Computed values

[HSE] orthorhombic KNaMnS₃ in No. 63: calculated band gap in one spin channel = 2.69 eV
[HSE] monoclinic Sr₂CuF₈ in No. 12: calculated band gap in one spin channel = 2.94 eV
[HSE] quaternary Heusler MnFeCoSi: calculated band gap in one spin channel = 2.52 eV
[HSE] triclinic LiSrHg₂F₈ in No. 2: calculated band gap in one spin channel = 4.73 eV
[HSE] Cs2Co3FeF12 in R-3m: calculated band gap in one spin channel = 3.81 eV
[HSE] Rb4CaPu3O8 in R-3m: calculated band gap in one spin channel = 5.12 eV
[HSE] cubic Ba₂ZnPaO₆ in No. 225: calculated band gap in one spin channel = 5.15 eV
[HSE] tetragonal Cs₂PuSe₂Cl₂ in No. 139: calculated band gap in one spin channel = 3.55 eV